DFT-r2SCAN predicts that YPt2/cadmium telluride (001) has a specific interfacial energy of 0.52 J/m2. DFT-r2SCAN gives Ni2In3 on AlN(10-10) a specific interfacial energy of 2.16 J/m2.